Computed values

Formula & Symmetry & System & Method & Remark & Result \\
\hline
CF/PbBi$_{2}$Te$_{4}$ van der Waals heterostructure & - & - & r²SCAN+rVV10 with HSE06 band edges & this method failed a lab check: barrier for holes & valence band discontinuity ΔE$_{v}$ (positive if higher in the bottom layer) 3.32 eV \\
Ag$_{2}$HfBr$_{5}$Cl & Cm, No. 8 & - & HSE06+D3 & - & volumetric mass density 5.144 g/cm3; average nearest-neighbor distance 2.621 angstrom; unit-cell parameter a 6.883 angstrom; b lattice parameter 12.21 angstrom; c 6.371 angstrom; β (conventional cell) 91.48 degrees \\
La$_{2}$Ag$_{2}$Cu & C2/m, No. 12 & - & PET-MAD-S 1.6 (machine-learned potential) & without LO-TO splitting & highest phonon wavenumber at q = 0 (without LO–TO splitting) 169 1/cm \\
TaFe2Rh & P4/mmm & - & r2SCAN meta-GGA & - & ε$_{2}$^inter(0.5 eV) 30; ε$_{2}$^inter(0.75 eV) 30; ε$_{2}$^inter(1 eV) 29; ε$_{2}$^inter(1.25 eV) 24; ε$_{2}$^inter(1.5 eV) 24; ε$_{2}$^inter(2 eV) 31 \\
Ti$_{3}$NbCo$_{8}$Al$_{4}$ & Pm$\bar{3}$m, No. 221 & - & DFT (PBEsol) & doubtful & TiCo$_{2}$Al–NbCo$_{2}$Al mixing energy (Fm$\bar{3}$m endmembers as reference) 0.220 meV/atom \\
Eu2RhAl4Ge2 & I4/mmm & - & r2SCAN meta-GGA & - & unsigned quadrupole coupling constant (QCC) of Ge 3.66 MHz; position of the highest-frequency peak in the germanium NQR spectrum 0.610 MHz \\
FeRh$_{2}$Ge & - & slab model of the (100) surface, about 8 Å thick (on the ordered crystal's own axes), with Mn for the outermost Fe & HSE06 hybrid DFT & - & N(E) within ~0.2 eV of E$_{F}$ 0.371 states/eV per atom; spin polarization ratio near the Fermi energy -11.27 %; maximum local spin moment 4.477 μ_B \\
strontium arsenate(01$\bar{1}$8) surface & R$\bar{3}$m, No. 166 & - & r2SCAN meta-GGA & - & surface formation energy 0.78 J/m² \\
film of I$\bar{4}$ ZnIn$_{2}$Te$_{4}$(100) on Pnnm FeAs$_{2}$(101) & - & - & r²SCAN+rVV10 & - & work of separation W$_{sep}$ 0.77 J/m²; shortest interatomic distance across the interface 2.44 angstrom; interfacial dipole energy 0.26 eV \\
SrRh$_{2}$Sn$_{4}$ & Pnma, No. 62 & - & r2SCAN meta-GGA & - & EFG V$_{zz}$ (Sr) 3.25 ×10²¹ V/m²; Sr-site field-gradient asymmetry parameter 0.51; unsigned quadrupole coupling constant (QCC) of Sr 24.0 MHz; position of the highest-frequency peak in the strontium NQR spectrum 3.91 MHz \\
Ba$_{2}$Ti$_{4}$O$_{9}$F$_{2}$ & C2/m, No. 12 & holes & HSE06 with spin–orbit coupling & The holes are so heavy that they may hop rather than move in bands, which the calculation assumes & Seebeck coefficient at 600 K and a carrier concentration of 1e+18 cm⁻³ 826 μV/K; Seebeck coefficient at 600 K and a carrier concentration of 1e+19 cm⁻³ 627 μV/K; Seebeck coefficient at 600 K and a carrier concentration of 1e+20 cm⁻³ 429 μV/K; Seebeck coefficient at 600 K and a carrier concentration of 1e+21 cm⁻³ 228 μV/K \\
Y$_{6}$C$_{2}$SeS$_{3}$ & C2/m, No. 12 & - & r2SCAN meta-GGA & - & mean Bader atomic volume of yttrium 14.8 Å^3; mean Bader atomic volume of carbon 21.7 Å^3; mean Bader atomic volume of selenium 28.5 Å^3; mean Bader atomic volume of sulfur 27.4 Å^3 \\
Ga$_{6}$Te$_{5}$Se & P$\bar{1}$, No. 2 & - & HSE06 hybrid DFT & - & theoretical band gap E$_{g}$ 1.68 eV \\
AgAuAl$_{2}$O$_{4}$ & P$\bar{6}$m2, No. 187 & at 10 GPa & r2SCAN meta-GGA & - & softest optical mode frequency at q = 0 (negative if unstable) 49.90 1/cm; lattice thermal conductivity (κ$_{xx}$ + κ$_{yy}$ + κ$_{zz}$)/3 at 300 K 56.82 W/(m·K); κ$_{L}$ perpendicular to c at 300 K 65.94 W/(m·K); c-axis phonon thermal conductivity κ$_{ph}$ at T = 300 K 38.60 W/(m·K); orientation-averaged phonon thermal conductivity at 300 K for isotopically pure material 57.24 W/(m·K) \\
AgZnAsO$_{4}$ & I$\bar{4}$, No. 82 & - & r2SCAN meta-GGA & - & NLO coefficient d$_{powder}$ 2.26 pm/V; maximum second-order NLO coefficient d for co-polarized fundamental and SH waves 3.09 pm/V; Miller's rule coefficient Δ 0.154 pm/V \\
CsRbH$_{4}$N$_{2}$ & Pm, No. 6 & +3% biaxial strain in the (001) plane, other dimensions held & DFT (PBEsol) & - & softest optical mode frequency at q = 0 (negative if unstable) 28.37 1/cm; mean electronic dielectric constant ε$_{∞}$ 2.854; directionally averaged long-wavelength refractive index 1.689 \\